Simulation summary

At the r2SCAN level, LaRhPtGa2 (No. 129) shows a real part of the dielectric function at 633 nm of -0.63 and an imaginary part of the relative permittivity at 633 nm of 13.
According to r2SCAN, Au3Ga2Al (No. 59) has a real part of the dielectric function at 633 nm of -9.0 and an imaginary part of the relative permittivity at 633 nm of 31.
At the r2SCAN level, BaAg8Zn4 (No. 139) shows a real part of the dielectric function at 633 nm of -18 and an imaginary part of the relative permittivity at 633 nm of 12.
According to r2SCAN, Y2Pd3ZnSn4 (No. 115) has a real part of the dielectric function at 633 nm of 0.31 and an imaginary part of the relative permittivity at 633 nm of 19.
According to r2SCAN, AuSn3As2 (Immm) has a real part of the dielectric function at 633 nm of -29 and an imaginary part of the relative permittivity at 633 nm of 30.
According to r2SCAN, HfAu3 (No. 59) has a real part of the dielectric function at 633 nm of 0.00 and an imaginary part of the relative permittivity at 633 nm of 16.
At the r2SCAN level, AgAu5Zn6 (Immm) shows a real part of the dielectric function at 633 nm of -13 and an imaginary part of the relative permittivity at 633 nm of 11.
According to r2SCAN, Nb4GeB (P4/mcc) has a real part of the dielectric function at 633 nm of 2.9 and an imaginary part of the relative permittivity at 633 nm of 30.